amorphous Si$_{20.3}$Al$_{13.4}$Zr$_{2.5}$O$_{60}$N$_{3.8}$
functional: r2SCAN with HSE06's shift
remark: a learned potential made the glass
computed E$_{Tauc}$: 5.659 eV
index of refraction at 633 nm: 1.644